DFT results

1. tetragonal ThCuNO in P4/nmm, no. 129: DFT (r2SCAN) volume of the conventional unit cell 103.5 Å³, number of atoms in the cell 8
2. orthorhombic BaTm<sub>2</sub>NiO<sub>5</sub> in Immm, no. 71: r2SCAN+U unit cell volume 237.6 Å³, number of formula units Z 2
3. triclinic C<sub>16</sub>H<sub>12</sub>N<sub>3</sub>O<sub>4</sub>Re in P-1, no. 2: r2SCAN+rVV10 conventional cell volume 768.2 Å³, number of formula units Z 2, volume per atom 10.67 Å³
4. cubic Nb<sub>6</sub>GaAl in Pm-3, no. 200: DFT (r2SCAN) cell volume V 138.3 Å³, number of atoms in the cell 8
5. MgLu2Ta in Fm-3m: r2SCAN+rVV10 unit cell volume 368.5 Å³, number of atoms in the cell 16
6. orthorhombic ZrTaAlC in Imm2, no. 44: DFT-PBEsol unit-cell volume (Z = 8) 491.5 Å³
7. cassiterite (SnO<sub>2</sub>): DFT-PBEsol conventional cell volume (6 atoms) 73.13 Å³, volume per atom 12.19 Å³
8. TiSiO4 in P63mc: LDA+U (remark: doubtful: the cell's symmetry or starting geometry may have kept it from a lower structure) volume of the unit cell (12 atoms) 246.9 Å³, volume per atom 20.58 Å³